{"formula": "Eu-Cu-Ga compound EuCuGa2", "sg": "Cmcm", "xc": "DFT (r2SCAN)", "resistivity × MFP, worst axis [×10⁻¹⁶ Ω m²]": 21.3}
{"formula": "Rb2MnF4", "sg": "I4/mmm", "case": "neutral Mn vacancy, Mn-rich", "xc": "r2SCAN+U", "E_form [eV]": 4.74}